DFT results

crystal	symmetry	functional	result
tetragonal Ac1 I1 Se1	P4/nmm	vdW-DF-cx	volume of the conventional unit cell (Z = 2) 209.0 Å³
orthorhombic As4 Fe4 Li3 Mg1	Pmm2	DFT-r2SCAN	volume of the conventional unit cell 189.7 Å³; number of atoms in the cell 12
zircon-type ScVO₄	-	DFT-PBEsol	volume of the conventional unit cell 279.6 Å³; number of formula units Z 4
orthorhombic Cu3 Dy2 K1 S5	Cmcm	r2SCAN+rVV10	volume of the conventional unit cell (Z = 4) 866.8 Å³
Tl4BaI6	C2/m	r2SCAN+rVV10	volume of the conventional unit cell (Z = 2) 998.4 Å³
monoclinic As1 P3	Cm	rVV10	volume of the conventional unit cell (8 atoms) 171.8 Å³
CsCl-type CoAl	-	EAM (force field)	volume of the conventional unit cell 26.15 Å³; number of formula units Z 1
cubic Co4 Mg1 S8 Zn1	F-43m	DFT-HSE06	volume of the conventional unit cell 901.6 Å³; number of formula units Z 4; volume per atom 16.10 Å³